First-principles data

ZrNiZn<sub>2</sub> in Cmcm, no. 63 by r2SCAN → mean Bader basin volume (Zr) 14.9 Å³, mean Bader basin volume (Ni) 15.2 Å³, mean Bader basin volume (Zn) 15.0 Å³
SrYBS<sub>4</sub> in P2<sub>1</sub>/m, no. 11, Ge-on-B substitution (GeB), 1 in every 4 substituted by r2SCAN+rVV10 → substitution energy 2.17 eV
cinnabar-type mercury selenide, Hg-on-Se antisite (HgSe) by r2SCAN+rVV10 with HSE06 band edges → zero phonon line (hole capture at charge +1) 0.91 eV, relaxation energy (hole capture at charge +1) 0.34 eV, mean phonon energy (hole capture at charge +1) 11 meV, lower bound on the Huang Rhys factor (hole capture at charge +1) 30.1, classical barrier to nonradiative capture (hole capture at charge +1) 0.24 eV, emission peak if radiative (hole capture at charge +1) 0.57 eV
Zr4GeN2 in Cmcm by r2SCAN → interband ε2 (0.5 eV) 42, interband ε2 (0.75 eV) 47, interband ε2 (1 eV) 44, interband ε2 (1.25 eV) 33, interband ε2 (1.5 eV) 24, interband ε2 (2 eV) 18
YScIn<sub>2</sub>N<sub>4</sub> in R3m, no. 160 by PBEsol → calculated band gap 1.06 eV
Ca<sub>2</sub>Fe<sub>5</sub>B<sub>4</sub> in Fmmm, no. 69 by r2SCAN → states at the Fermi level 0.40 per eV per atom
RbNpN<sub>2</sub> in C2/m, no. 12 by r2SCAN → electron density of states mass 1.2 m_e, effective density of conduction states at 300 K 3.2e+19 per cm³, distance to the next conduction band of its spin 0.26 eV, distance to the conduction bottom of the other spin 0.26 eV, hole mass 4.0 m_e, hole density of states mass 3.7 m_e
Pd7AuSe2 in I4/mmm by r2SCAN → states at the Fermi level 0.76 per eV per atom
LaSiAl3 in I4mm, on the lattice of LaGaAl3 by r2SCAN+SOC → density of states within about 0.2 eV of the Fermi level 0.398 states/eV per atom
CaFeO2 in P-421m by HSE06 → electronic permittivity 4.43, refractive index 2.10, birefringence 0.081, reflectance below the gap 0.127, electronic polarisability 6.53 Å³ per formula unit
CuCd<sub>2</sub>InSe<sub>4</sub> in Cm, no. 8, +1% equibiaxial strain in (010) by SevenNet-0 (machine-learned potential) → energy relative to the unstrained cell 1.054 meV/atom, mean in-plane stress, positive in tension 0.615 GPa
TiVO<sub>3</sub> in R-3, no. 148, neutral vanadium vacancy (Vac<sub>V</sub>), under vanadium-rich conditions by r2SCAN+U → change of net moment 1 μB
Na4Au2O in P4/nmm by r2SCAN → magnetic moment 0.00 μB/atom
CdHfSi<sub>2</sub>O<sub>7</sub> in C2, no. 5 by r2SCAN → density 5.684 g/cm³, mean distance to the nearest neighbour 1.717 Å, lattice constant a 6.804 Å, lattice constant c 4.717 Å, β of the conventional cell 102.5 °
MgInVO<sub>4</sub> in C2/m, no. 12 by HSE06 → calculated band gap 2.99 eV
FrTmHgSe<sub>3</sub> in Cmcm, no. 63 by r2SCAN+rVV10 shifted to the HSE06 gap → refractive index at 589 nm (along a) 2.67, refractive index at 589 nm (along b) 2.50, refractive index at 589 nm (along c) 2.81
SnGeSi6 in P-42m, +2.4% biaxial strain in the (001) plane, other dimensions held by r2SCAN → mean distance to the nearest neighbour 2.446 Å, shortest distance from Ge to its first shell of neighbours 2.458 Å, longest distance from Ge to its first shell of neighbours 2.458 Å
Zr<sub>2</sub>IrAl in P2<sub>1</sub>/m, no. 11 by r2SCAN → formation energy -0.75 eV/atom
CrNi2Pt in I-4m2 by r2SCAN → states at the Fermi level per eV per atom of its element (Cr 3d) 0.83, states at the Fermi level per eV per atom of its element (Ni 3d) 1.09, states at the Fermi level per eV per atom of its element (Pt 5d) 0.57
Ta<sub>4</sub>Rh<sub>5</sub>Ir<sub>4</sub> in I4/m, no. 87 by r2SCAN → mean Bader charge (Ta) 1.59 e, mean Bader charge (Rh) -0.59 e, mean Bader charge (Ir) -0.85 e
In<sub>2</sub>Ga<sub>2</sub>S<sub>3</sub>Te in P3m1, no. 156, neutral Ga-on-Te antisite (GaTe), 32-atom supercell, elemental reference states by r2SCAN+D4 → formation energy 2.20 eV
InIr<sub>2</sub>O<sub>6</sub> in P2<sub>1</sub>/m, no. 11, (110) slab by r2SCAN (remark: may be polar) → surface energy 1.41 J/m2
4H-silicon carbide, Cl<sub>i</sub> migration, singly negative by r2SCAN (remark: this method missed its lab check) → migration barrier (within the (0 0 1) plane) 1.24 eV
Ba<sub>2</sub>LaCu<sub>2</sub>NbO<sub>8</sub> in I4/mcm, no. 140 by r2SCAN shifted to the HSE06 gap → calculated onset above band gap 0.60 eV, onset of direct absorption at 10 per μm 3.38 eV, direct absorption at 589 nm 0.00 per μm, efficiency of an ideal solar cell 0.5 μm thick by direct absorption 2.7 %